Ta3Ru4Ga (space group P4/mmm) was studied in r²SCAN, where its ΔHf equals -0.48 eV per atom. Within r²SCAN, Au₇Zn₂Al (space group C2/c) is found to have an Al quadrupolar coupling constant CQ (absolute value) of 3.80 MHz and a highest zero-field quadrupole resonance frequency of the Al nuclei of 1.05 MHz. Mg₂PdIn₈ (space group P4/mmm) was studied in r²SCAN, where its modulus of rigidity equals 12.9 GPa, its Young's modulus equals 35.8 GPa, its ν equals 0.39, its ρ equals 6.90 g/cc, its hydrostatic bulk modulus equals 52.4 GPa and its elastic anisotropy index Aᵁ equals 0.08. TiSnSe₂ (space group R-3m) was studied in r²SCAN, where its bare intraband plasma frequency ħω_p equals 4.11 eV, its lowest unscreened intraband plasma energy over electric-field directions equals 1.72 eV, its lowest volume plasmon energy Ep equals 6.95 eV, its LSPR quality factor −ε′/ε″ (λ = 633 nm) equals 0.07 and its fraction of incident sunlight absorbed by an opaque specimen equals 46 %. SrCaZn₂Ge₂ (space group P-3m1) was studied in r²SCAN, where its imaginary part of the interband dielectric function at 0.5 eV equals 3.0, its imaginary part of the interband dielectric function at 0.75 eV equals 0.15, its imaginary part of the interband dielectric function at 1 eV equals 1.5, its imaginary part of the interband dielectric function at 1.25 eV equals 14, its imaginary part of the interband dielectric function at 1.5 eV equals 22 and its imaginary part of the interband dielectric function at 2 eV equals 31. Va_V in monazite-type LaVO₄ was studied in r2SCAN with HSE06 band edges, where its zero-phonon line for hole capture in charge state -2 equals 2.77 eV and its E_rel (h⁺ capture at q = -2) equals 2.27 eV. LiAl₅O₂N₄ (space group Pmc2₁) was studied in r²SCAN, where its ρ equals 3.10 g/cc, its formation energy ΔEcp relative to the most competing phases equals 12 meV per atom and its atomisation energy per atom equals 5.76 eV per atom. Within r²SCAN, La₂NiN₂ (space group I4/mmm) is found to have a V/N of 17.0 Å^3/atom. Within LDA, MnTiVTe4 (space group Cm) (remark: not the ground state) is found to have a density of states within about 0.2 eV of the Fermi energy of 0.944 states/eV per atom, a spin polarization near the Fermi level of 27.72 % and a maximum local spin moment of 3.074 μ_B. ZnGaAlTe4 (space group I-4) was studied in HSE06, where its Heyd–Scuseria–Ernzerhof (HSE06) bulk modulus B equals 32 GPa, its shear modulus calculated with the HSE06 hybrid functional equals 21 GPa and its elastic modulus E at the HSE06 level equals 52 GPa. Within r2SCAN shifted to the HSE06 gap, m-Li₂ZrO₃ is found to have a zero-frequency electronic refractive index of 1.92, an ion-clamped dielectric constant of 3.68, a refractive index n (λ = 589 nm) of 1.95, a Δn(λ → ∞) of 0.064, a birefringence Δn at 589 nm of 0.069 and an Abbe number (νd) of 42. Cs3Na3Be3(BO3)4 (space group R3m) was studied in PBEsol, where its V/N equals 13.9 Å^3/atom. Within r2SCAN+U, Ca₂MnNb₂O₈ (space group C2/c) is found to have a distance to the convex hull of 70 meV per atom and a ρ of 4.56 g/cc. Within r2SCAN+rVV10, wurtzite MgTe (space group P63mc) is found to have an incompressibility of 38 GPa. Within r2SCAN+rVV10 shifted to the HSE06 gap, HfP₂Se₆ (space group R3) is found to have a calculated absorption threshold measured from the band-gap energy of 0.04 eV, a photon energy hν at the 10 per micron onset of direct absorption of 2.82 eV, an α_direct at λ = 589 nm of 0.00 per μm and a limiting efficiency of a 0.5-micrometre-thick solar cell based on the direct absorption spectrum of 13.0 %. YZrPt (space group Pnma) was studied in r²SCAN, where its imaginary part of the interband dielectric function at 0.5 eV equals 54, its imaginary part of the interband dielectric function at 0.75 eV equals 30, its imaginary part of the interband dielectric function at 1 eV equals 24, its imaginary part of the interband dielectric function at 1.25 eV equals 22, its imaginary part of the interband dielectric function at 1.5 eV equals 20 and its imaginary part of the interband dielectric function at 2 eV equals 18.